Computed values

r2SCAN meta-GGA run on AsCoFe2 (space group #123) finished: E_f = -0.01 eV atom⁻¹
r2SCAN+rVV10 run on ClI2Sc (space group #12) finished: E_f = -1.77 eV atom⁻¹